First-principles data

crystal & symmetry & case & method & calculated energy band gap [eV] \\
\hline
FeAl3 & P42/mnm & - & r²SCAN+rVV10 & 0.26 \\
PdZnInGa & I4mm & - & r²SCAN & 0.00 \\
LiSbO3 & R-3 & - & HSE06 & 4.90 \\
RhPoCl & C2/m & - & HSE06 & 1.49 \\
HfSiC$_2$ & P3m1 & ε_[0001] = +0.5%, uniaxial & mBJ & 1.94 \\
Pb$_2$SnHf$_3$O$_9$ & P4/mmm & - & r²SCAN & 2.58 \\
C$_2$H$_8$INS & P2$_1$/c & - & HSE06 & 5.12 \\
ZrRuZnIn & F$\bar{4}$3m & keeping the ZrCoZnIn lattice & PBEsol+DMFT & 0.00 \\
BiCrIrO$_6$ & P4$_2$nm & - & HSE06 & 0.42 \\
BaSrMgB$_2$S$_6$ & Cm & (100) in-plane biaxial strain of +2% & r²SCANh & 2.69 \\
Al$_2$Te$_2$Se & Cmc2$_1$ & - & HSE06 & 1.63 \\
SrCoMoN$_3$ & P2$_1$/c & - & r²SCAN & 0.38 \\
Ba$_2$MgN$_6$Ge$_6$O$_6$ & R$\bar{3}$ & - & HSE12s & 4.13 \\
CuPtCl$_6$ & C2/m & - & r²SCAN+rVV10 & 0.14 \\
ordered CaRhSi$_{0.5}$Ge$_{0.5}$N & P2$_1$/m & 2/2 superlattice & HSE06 & 0.00 \\
MoPtB2 & Pnma & - & GGA-PBEsol & 0.00 \\
Al2S2Te & I41md & on the lattice of Ga2S2Te & TASK & 3.81 \\
Zr4NbN5 & I4/mmm & - & r²SCAN & 0.00 \\
PdSnF$_6$ & R$\bar{3}$m & keeping the PdPbF$_6$ lattice & vdW-DF-C09 & 0.75 \\
ordered Sr$_{0.5}$Ca$_{0.5}$AuGe & P$\bar{3}$m1 & - & r²SCAN & 0.00 \\
Ac$_4$AsSe$_2$S & P2/m & - & r²SCAN+rVV10 & 0.00 \\
Ga$_2$GeO$_4$F$_2$ & Pnma & - & HSE06 & 5.08 \\
Ca$_3$PtO$_4$ & I4/mmm & - & RS-DDH & 3.76 \\
AgInP$_2$Se$_6$ & P$\bar{3}$1c & - & HSE06 & 1.45 \\